When Zr$_5$Sb$_3$As (space group P6$_3$/mcm, No. 193) is calculated with r²SCAN, the G-modulus is 56.8 GPa, the modulus of elasticity is 147 GPa, the Poisson's ratio σ is 0.29, the volumetric mass density is 7.76 g/cc, the inverse volume compressibility is 117 GPa and the A^U is 0.13.